crystal & symmetry & theory & remark & result \\
\hline
Ti$_4$ZnGaN$_2$ & P$\bar{6}$m2 & r²SCAN & - & enthalpy of formation -1.24 eV per atom \\
La$_3$WO$_6$Cl$_3$ & P6$_3$/m & r²SCAN & - & rate of change of the band gap with pressure -2.0 meV/GPa; calculated band gap volume deformation potential 0.20 eV; calculated derivative of the smallest direct gap with respect to ln V 0.24 eV; B 98.1 GPa \\
CsTiP$_2$O$_7$ & P2$_1$/c & r²SCAN+U & - & Curie-Weiss temperature θ$_{CW}$ 1.0 K \\
ahlfeldite (NiSeO$_3$·2H$_2$O) & - & r²SCAN+U & - & average frequency weighted by the Ni partial VDOS 214 cm⁻¹; average frequency weighted by the H partial VDOS 1696 cm⁻¹; average frequency weighted by the Se partial VDOS 257 cm⁻¹; average frequency weighted by the O partial VDOS 430 cm⁻¹ \\
Pd$_5$Cu$_2$Bi & I4/mmm & r²SCAN & - & D(E$_F$) with spin-orbit interaction 0.55 per eV per atom \\
Ca$_{12}$MgCu$_6$ & Im$\bar{3}$ & r²SCAN & - & optical reflectivity R at 450 nm 56 %; optical reflectivity R at 550 nm 72 %; optical reflectivity R at 633 nm 71 %; optical reflectivity R at 650 nm 71 % \\
Rb2VMnF6 & Fm-3m & GGA-PBEsol & doubtful & conduction-band effective mass 5.38 m₀ \\
Ag$_6$F$_5$ & C2/m & r²SCAN & - & interband ε$_2$ at 3 eV 1.6; interband ε$_2$ at 5 eV 2.3 \\
Ca$_2$FeCrO$_5$ & Pnma & r²SCAN+U & - & principal EFG component V$_{zz}$ at the Ca site 2.79 ×10²¹ V/m²; asymmetry parameter of the electric field gradient at Ca 0.51; magnitude of e²qQ/h at the Ca site 2.75 MHz; highest NQR transition frequency for Ca 0.574 MHz; principal EFG component V$_{zz}$ at the Fe site -7.49 ×10²¹ V/m²; asymmetry parameter of the electric field gradient at Fe 0.10 \\
Lu$_5$TiPt$_6$ & Amm2 & r²SCAN & - & B$_0$ 130 GPa \\
K3Ta2AsS11 & Cc & r²SCAN & - & energy above the convex hull 0.0 meV/atom; cohesive energy 4.15 eV per atom; volumetric mass density 3.47 g/cc; formation energy with SOC -0.980 eV per atom \\
Fe2Co2B & Pmma & r²SCAN & - & enthalpy of formation -0.12 eV per atom \\